Calculations on CeYCu2Si2 (space group P-3m1, #164) with r²SCAN yield a plasma frequency of 2.24 eV, a Fermi velocity v_F (rms) of 3.06 ×10⁵ m/s, a bulk resistivity × electron mean free path of 36.9 ×10⁻¹⁶ Ω m², an ω_p,min of 1.17 eV, a ħω_p (max) of 2.62 eV and a ρλ along the most favorable axis of 28.4 ×10⁻¹⁶ Ω m². Calculations on NbPd8Zn2 (space group C2/m) with r²SCAN yield a plasma frequency of 3.24 eV, a Fermi velocity v_F (rms) of 3.21 ×10⁵ m/s, a bulk resistivity × electron mean free path of 17.5 ×10⁻¹⁶ Ω m², an ω_p,min of 2.73 eV, a ħω_p (max) of 3.63 eV and a ρλ along the most favorable axis of 14.8 ×10⁻¹⁶ Ω m². Calculations on YMg2Rh4Sn (space group R-3m, #166) with r²SCAN yield a plasma frequency of 3.68 eV, a Fermi velocity v_F (rms) of 6.02 ×10⁵ m/s, a bulk resistivity × electron mean free path of 23.2 ×10⁻¹⁶ Ω m², an ω_p,min of 3.54 eV, a ħω_p (max) of 3.75 eV and a ρλ along the most favorable axis of 22.5 ×10⁻¹⁶ Ω m². Calculations on Ta2W3Mo2 (space group R-3m, #166) with r²SCAN yield a plasma frequency of 6.02 eV, a Fermi velocity v_F (rms) of 7.71 ×10⁵ m/s, a bulk resistivity × electron mean free path of 11.0 ×10⁻¹⁶ Ω m², an ω_p,min of 5.54 eV, a ħω_p (max) of 6.25 eV and a ρλ along the most favorable axis of 10.6 ×10⁻¹⁶ Ω m². With r²SCAN, we obtain for La2Ni5Ir5 (space group Pmmm) a plasma frequency of 3.68 eV, a Fermi velocity v_F (rms) of 3.24 ×10⁵ m/s, a bulk resistivity × electron mean free path of 12.9 ×10⁻¹⁶ Ω m², an ω_p,min of 3.30 eV, a ħω_p (max) of 4.12 eV and a ρλ along the most favorable axis of 10.8 ×10⁻¹⁶ Ω m². With r²SCAN, we obtain for V3Co4B7 (space group Cmcm) a plasma frequency of 1.93 eV, a Fermi velocity v_F (rms) of 1.44 ×10⁵ m/s, a bulk resistivity × electron mean free path of 21.5 ×10⁻¹⁶ Ω m², an ω_p,min of 1.35 eV, a ħω_p (max) of 2.31 eV and a ρλ along the most favorable axis of 16.1 ×10⁻¹⁶ Ω m². Calculations on CuNiCrO4 (space group Imma) with r2SCAN+U yield a plasma frequency of 1.50 eV, a Fermi velocity v_F (rms) of 1.66 ×10⁵ m/s, a bulk resistivity × electron mean free path of 41.0 ×10⁻¹⁶ Ω m², an ω_p,min of 0.83 eV, a ħω_p (max) of 1.97 eV and a ρλ along the most favorable axis of 28.0 ×10⁻¹⁶ Ω m². Calculations on V2W3Mo4 (space group P-3m1, #164) with r²SCAN yield a plasma frequency of 6.56 eV, a Fermi velocity v_F (rms) of 7.50 ×10⁵ m/s, a bulk resistivity × electron mean free path of 9.03 ×10⁻¹⁶ Ω m², an ω_p,min of 6.35 eV, a ħω_p (max) of 6.66 eV and a ρλ along the most favorable axis of 8.94 ×10⁻¹⁶ Ω m². Calculations on Ti2InSb3 (space group P-4m2, #115) with r²SCAN yield a plasma frequency of 2.08 eV, a Fermi velocity v_F (rms) of 3.86 ×10⁵ m/s, a bulk resistivity × electron mean free path of 48.6 ×10⁻¹⁶ Ω m², an ω_p,min of 1.46 eV, a ħω_p (max) of 2.33 eV and a ρλ along the most favorable axis of 40.3 ×10⁻¹⁶ Ω m². With r²SCAN, we obtain for CaCo2C2 (space group I4/mmm) a plasma frequency of 3.94 eV, a Fermi velocity v_F (rms) of 5.50 ×10⁵ m/s, a bulk resistivity × electron mean free path of 17.6 ×10⁻¹⁶ Ω m², an ω_p,min of 3.65 eV, a ħω_p (max) of 4.07 eV and a ρλ along the most favorable axis of 17.3 ×10⁻¹⁶ Ω m². Calculations on Mg3Rh4As (space group I4/mmm, #139) with r²SCAN yield a plasma frequency of 4.14 eV, a Fermi velocity v_F (rms) of 6.74 ×10⁵ m/s, a bulk resistivity × electron mean free path of 21.5 ×10⁻¹⁶ Ω m², an ω_p,min of 3.89 eV, a ħω_p (max) of 4.26 eV and a ρλ along the most favorable axis of 20.2 ×10⁻¹⁶ Ω m². Calculations on YPdTl (space group P-62m, #189) with r²SCAN yield a plasma frequency of 3.58 eV, a Fermi velocity v_F (rms) of 3.67 ×10⁵ m/s, a bulk resistivity × electron mean free path of 18.0 ×10⁻¹⁶ Ω m², an ω_p,min of 2.66 eV, a ħω_p (max) of 4.92 eV and a ρλ along the most favorable axis of 9.80 ×10⁻¹⁶ Ω m². With r2SCAN+rVV10, we obtain for La6Ge2SiTe3 (space group C2/m, #12) a plasma frequency of 0.93 eV, a Fermi velocity v_F (rms) of 3.61 ×10⁵ m/s, a bulk resistivity × electron mean free path of 221 ×10⁻¹⁶ Ω m², an ω_p,min of 0.79 eV, a ħω_p (max) of 1.00 eV and a ρλ along the most favorable axis of 197 ×10⁻¹⁶ Ω m². With r²SCAN, we obtain for Pa8TiS17 (space group C2/m, #12) a plasma frequency of 0.33 eV, a Fermi velocity v_F (rms) of 0.67 ×10⁵ m/s, a bulk resistivity × electron mean free path of 332 ×10⁻¹⁶ Ω m², an ω_p,min of 0.20 eV, a ħω_p (max) of 0.42 eV and a ρλ along the most favorable axis of 211 ×10⁻¹⁶ Ω m². With r²SCAN, we obtain for La9AlSn2 (space group P4/mmm) a plasma frequency of 3.53 eV, a Fermi velocity v_F (rms) of 3.50 ×10⁵ m/s, a bulk resistivity × electron mean free path of 15.0 ×10⁻¹⁶ Ω m², an ω_p,min of 3.50 eV, a ħω_p (max) of 3.55 eV and a ρλ along the most favorable axis of 14.7 ×10⁻¹⁶ Ω m². Calculations on La4SnTe2S (space group Imma, #74) with r2SCAN+rVV10 yield a plasma frequency of 2.87 eV, a Fermi velocity v_F (rms) of 4.71 ×10⁵ m/s, a bulk resistivity × electron mean free path of 29.6 ×10⁻¹⁶ Ω m², an ω_p,min of 2.71 eV, a ħω_p (max) of 2.96 eV and a ρλ along the most favorable axis of 27.8 ×10⁻¹⁶ Ω m².